With DFT (PBEsol), we obtain for B2 PuSe a volume of the unit cell of 43.46 Å³ and a number of formula units Z of 1.

With AM05, we obtain for wurtzite GaN (#186) a cell volume V (4 atoms) of 45.33 Å³.

Calculations on Li12ZnFe3(HPO4)4(PO4)4 (#2) with r2SCAN+U yield a unit cell volume (60 atoms) of 567.0 Å³ and a volume per atom of 9.450 Å³.

Calculations on TiNbN2 (P4/mmm) with DFT (r2SCAN) yield a unit cell volume of 40.64 Å³ and a number of formula units Z of 1.

Calculations on Pd2CuPb (Pmmn) with DFT (PBEsol) yield a volume of the unit cell (8 atoms) of 127.3 Å³ and a volume per atom of 15.91 Å³.

Calculations on Ag3Bi (#221) with SevenNet-l3i5 (machine-learned potential) yield a cell volume of 84.66 Å³ and a number of atoms in the cell of 4.

With DFT (PBEsol), we obtain for MgHg2S3 (Cm) a unit cell volume of 584.8 Å³ and a number of atoms in the cell of 24.

With DFT (PBE), we obtain for YNiP (#62) a volume of the conventional unit cell of 194.5 Å³ and a number of formula units Z of 4.

With hybrid DFT (HSE06), we obtain for Hf2ZrSiS8 (#111) a unit cell volume (12 atoms) of 229.9 Å³.

With MACE-MPA-0 (machine-learned potential), we obtain for Al5BN6 (#146) a volume of the conventional unit cell (hexagonal axes, 36 atoms) of 350.7 Å³.

Calculations on Ti3Cd (#194) with vdW-DF2 yield a cell volume V of 152.1 Å³, a number of formula units Z of 2 and a volume per atom of 19.02 Å³.

Calculations on Ge3Sn2SiN8 (Pm) with PBEsol+D3 yield a volume of the conventional unit cell of 187.4 Å³ and a number of formula units Z of 1.

Calculations on In2Al4AsPSb4 (#8) with MS0 yield a volume of the conventional unit cell (24 atoms) of 686.0 Å³.

With r2SCAN+U, we obtain for Ag2Ni4Mn3Fe(PO4)6 (#5) a volume of the conventional unit cell (Z = 2) of 867.2 Å³.

With r2SCAN-L, we obtain for W2MoGeC4 (P3m1) a volume of the conventional unit cell (Z = 1) of 101.7 Å³.

With vdW-DF3-opt2, we obtain for LaAg2GeSi (I4mm) a unit cell volume of 201.2 Å³ and a number of formula units Z of 2.

Calculations on HfSn2TiS8 (#12) with DFT (PBEsol) yield a unit cell volume of 527.9 Å³ and a number of atoms in the cell of 24.

With DFT (LDA), we obtain for antiperovskite Sc3InN (Pm-3m) a conventional cell volume (Z = 1) of 83.36 Å³.

Calculations on Ca3SiO5 (#186) with DFT (r2SCAN) yield a volume of the unit cell of 244.8 Å³, a number of atoms in the cell of 18 and a volume per atom of 13.60 Å³.

With DFT (r2SCAN), we obtain for Ti4Co (#87) a unit cell volume (10 atoms) of 153.1 Å³.

With DFT (r2SCAN), we obtain for MgHfZn2 (Fm-3m) a unit cell volume (Z = 4) of 273.9 Å³ and a volume per atom of 17.12 Å³.

With DFT (r2SCAN), we obtain for Li2SrYF8 (#82) a cell volume (Z = 2) of 309.8 Å³.

Calculations on Pb2SO5 (C2/m) with DFT (PBE) yield a unit-cell volume of 531.2 Å³ and a number of formula units Z of 4.

Calculations on Mn2CoGe (#44) with DFT (r2SCAN) yield a cell volume of 105.0 Å³ and a number of atoms in the cell of 8.

With B3LYP, we obtain for LiSrAlF6 (#163) a unit cell volume of 235.1 Å³ and a number of atoms in the cell of 18.

Calculations on SrAgO2 (#12) with DFT (LDA) yield a unit-cell volume (16 atoms) of 234.3 Å³ and a volume per atom of 14.64 Å³.

With r2SCAN+U, we obtain for Y2CrTiO6 (#14) a conventional cell volume (20 atoms) of 225.6 Å³.

With DFT (PBEsol), we obtain for Y5Bi4Se (I4/m) a conventional cell volume (20 atoms) of 578.3 Å³.

With r2SCAN+U+rVV10, we obtain for CuFeIBr3 (#1) a unit cell volume of 178.6 Å³ and a number of formula units Z of 1.

With DFT (r2SCAN), we obtain for CsPt2P (#129) a unit-cell volume (Z = 2) of 208.2 Å³.

Calculations on K2PdSb2 (#63) with DFT (r2SCAN) yield a unit cell volume (Z = 4) of 661.0 Å³.

Calculations on NaMoO3 (#221) with PET-MAD-S 1.6 (machine-learned potential) yield a unit-cell volume of 57.71 Å³ and a number of formula units Z of 1.